Compound & Symmetry & Method & Remark & Total spin moment [μB per formula unit] \\
\hline
scandium nickel germanide Sc$_{2}$Ni$_{3}$Ge$_{4}$ & #64 & r2SCAN & - & 0.00 \\
Mg4PoSe3 & R-3m & r2SCAN & - & 0.00 \\
Co-Ir-Ni-Ga compound Co$_{2}$IrNi$_{3}$Ga$_{2}$ & #115 & AM05 & another spin order may be lower & 4.28 \\
Ta-Sn compound TaSn & #83 & r2SCAN & - & 0.00 \\
Y-Ni compound Y$_{8}$Ni & #189 & r2SCAN & - & 0.00 \\
CaNi3Se4 & Pm-3n & r2SCAN & - & 0.00 \\
Cs-Li-In-Bi compound Cs$_{2}$LiInBi$_{2}$ & #72 & r²SCAN+rVV10 & - & 0.00 \\
TaSbO4 & Cc & PBEsol & - & 0.00 \\
rubidium yttrium sulfide RbYS$_{2}$ & #166 & r²SCAN+rVV10 & - & 0.00 \\
Cs2Sc6GeTe8 & P-31m & r²SCAN+rVV10 & - & 0.00 \\
Ga3WN5 & Pc & r2SCAN & - & 0.00 \\
LuAgS2 & I41md & r²SCANh & - & 0.00 \\
Ca2 O6 Sb1 V1 & #87 & LDA & another spin order may be lower & 1.99 \\
Mo-Mn compound Mo$_{3}$Mn$_{2}$ & #123 & PBEsol & another spin order may be lower & 1.55 \\
zeta-niobia & - & HSE06 & - & 0.00 \\
C4 Mg1 O16 Zn7 & #6 & r2SCAN & - & 0.00 \\
Br7 Pd1 Si1 & #2 & r²SCAN+rVV10 & the magnetic order is undecided & 1.00 \\
GaSiAs & Imm2 & r²SCAN+rVV10 & - & 0.00 \\
calcium niobium vanadium oxide Ca$_{3}$NbV$_{12}$O$_{32}$ & #12 & r²SCAN+U & the magnetic order is undecided & 7.00 \\
Ir-Co compound Ir$_{3}$Co$_{4}$ & #44 & r2SCAN & not the ground state & 8.33 \\
Rh-Co-Pt compound RhCo$_{6}$Pt & #123 & N12 & - & 10.38 \\
titanium tin oxide TiSn$_{3}$O$_{5}$ & #99 & r2SCAN & - & 0.00 \\
alpha-Cu3V2O8 & P-1 & r²SCAN+U & - & 0.00 \\
Cr5 S2 Se6 & #164 & r2SCAN & - & 8.12 \\
strontium manganese sulfide SrMn$_{2}$S$_{4}$ & #43 & r2SCAN & - & 0.00 \\
Ba1 La2 O8 Sr1 V2 & #38 & PBEsol & another spin order may be lower & 3.66 \\
HfTaNb2Ni4Si8 & I4mm & PBEsol & - & 0.40 \\
actinium scandium chromium oxide Ac$_{2}$ScCrO$_{6}$ & #14 & r²SCAN+U & - & 0.00 \\
lithium yttrium neptunium sulfide Li$_{3}$Y$_{2}$NpS$_{6}$ & #12 & r2SCAN & - & 0.00 \\
scandium nitride Sc$_{8}$N$_{5}$ & #166 & r2SCAN & - & 0.00 \\
Rb3Sb7 & R3 & r²SCAN+rVV10 & - & 0.00 \\
Co-Pd compound CoPd & #51 & rMS-RPBEl & - & 2.31 \\